First-principles data

r2SCAN meta-GGA gives Ba3KO2 (space group #59) a spectral width of the transparent region above the lowest plasmon frequency of 1.23 eV, a width of the energy window where the principal components of Re ε differ in sign of 0.00 eV, a chroma √(a*² + b*²) of 58, a lightness in CIE L*a*b* colour space of 64, an a* (CIE 1976 L*a*b*) of -3 and a CIELAB b* of 58.

r2SCAN meta-GGA gives Be2GaN4P (space group #7) a bulk elastic modulus of 220 GPa.